First-principles data

## rhombohedral KRhBi$_6$ in R-3
r²SCAN results
unit-cell volume (hexagonal axes): 771.8 Å³
number of formula units Z: 3